formula, space group, method, remark, result
Sc23SnSe24S24, P1, r2SCAN meta-GGA, -, magnetic moment 0.00 μB/formula unit
Sr2BC2N2(CN), P1, r2SCAN meta-GGA, -, net moment 0.00 μB/formula unit
YMn3Fe2, P6/mmm, r2SCAN meta-GGA, -, total spin moment per formula unit 8.2 μB
CdSbBr, Cmcm, rev-vdW-DF2, -, net magnetic moment 0.00 μB/formula unit
CuAl2O4 (copper(II) aluminate), Fd-3m, rVV10, -, magnetic moment 1.00 μB/formula unit
ZnSnSe2, I4/mcm, r2SCAN+rVV10, -, net moment per formula unit 0.00 μB
C10H12FeN6O2PdS4, P-1, r2SCAN+rVV10, -, net moment 0.00 μB per formula unit
Rh3Co4Ni, Pm, r2SCAN meta-GGA, another spin order may be lower, magnetic moment 10.95 μB per formula unit
Y2CoAu, Fm-3m, GGA-PBE, -, magnetic moment per formula unit 0.00 μB
ZrMnGe, I4/mmm, r2SCAN meta-GGA, other calculations of this phase find no net moment, total spin moment 3.73 μB per formula unit
SrGa2H2, P-3m1, r2SCAN+rVV10, -, total magnetic moment 0.00 μB/formula unit
ZrNbTi2O8, C222, HSE06 hybrid DFT, another spin order may be lower, magnetic moment 0.98 μB per formula unit